Calculations on tetragonal Ta₃NbS₁₀ (P4mm) with MACE-MPA-0 (machine-learned potential) yield a unit-cell volume of 487.3 Å³ and a number of formula units Z of 1.